First-principles data

- AgPd2Zn (No. 123), optimized from a Cmmm geometry: PBEsol (remark: doubtful: differences from other cells or methods may come from unequal k-meshes, smearings or other settings) isotropic shear modulus μ (Hill approximation) 43.99 GPa, polycrystalline Young's modulus (Hill) 120.9 GPa
- Mg3Cd2ZnS6 (No. 115): PET-MAD-S 1.6 (machine-learned potential) isotropic shear modulus μ (Hill approximation) 20.73 GPa, polycrystalline Young's modulus (Hill) 55.92 GPa, elastic constant C11 96.29 GPa, elastic constant C12 33.54 GPa, elastic constant C13 53.88 GPa, elastic constant C33 78.43 GPa